Calculated properties

InGaTe<sub>2</sub> (#23)
functional: PBEsol
unit-cell volume: 454.9 Å³
number of formula units Z: 4
volume per atom: 28.43 Å³

ScCuAl2 (P4/mmm)
functional: AM05
unit-cell volume: 63.67 Å³
number of atoms in the cell: 4

La4CBi2 (P21/m)
functional: r²SCAN+rVV10
unit-cell volume: 455.6 Å³
number of atoms in the cell: 14

Si<sub>2</sub>Te<sub>3</sub>S (#8)
functional: HSE06+D3
remark: doubtful: it relaxed to a cell whose proportions differ from the given one's by over 8%
unit-cell volume: 421.2 Å³
number of formula units Z: 2

MgNpRuO6 (P321)
functional: r2SCAN
unit-cell volume (Z = 3): 315.1 Å³
volume per atom: 11.67 Å³

Sr<sub>2</sub>Ag<sub>2</sub>In (#127)
functional: PBEsol
unit-cell volume: 276.6 Å³
number of formula units Z: 2
volume per atom: 27.66 Å³

Ba<sub>5</sub>SiO<sub>4</sub>Br<sub>6</sub> (#15)
functional: r²SCAN+rVV10
unit-cell volume: 1711 Å³
number of atoms in the cell: 64

YNbO4 (P2/c)
functional: r2SCAN
unit-cell volume (Z = 2): 146.6 Å³
volume per atom: 12.22 Å³

BaCaGa8 (Cmmm)
functional: PBE
unit-cell volume: 444.1 Å³
number of atoms in the cell: 20

Ga<sub>6</sub>As<sub>2</sub>PSb<sub>3</sub> (#157)
functional: PET-OMat-S (machine-learned potential)
unit-cell volume (Z = 1): 316.6 Å³
volume per atom: 26.38 Å³

hexagonal Gd<sub>2</sub>O<sub>3</sub>
functional: HISS
unit-cell volume (5 atoms): 70.68 Å³
volume per atom: 14.14 Å³

Sc<sub>8</sub>CN<sub>3</sub> (#166)
functional: r2SCAN
unit-cell volume (hexagonal axes): 588.2 Å³
number of atoms in the cell: 36
volume per atom: 16.34 Å³